Computed values

| crystal | symmetry | case | method | formation energy [eV/atom] |
|---|---|---|---|---|
| La3Zn4Al2 | C2/m | - | r2SCAN | -0.4 |
| Y2CrPt3Si4 | P-4m2 | - | r2SCAN | -1.0 |
| LiBa3US6 | No. 167 | - | r²SCAN+rVV10 | -2.1 |
| BaSrH2Br4 | No. 1 | ordered P1 structure with 67% unlike-atom pairs | r2SCAN | -1.9 |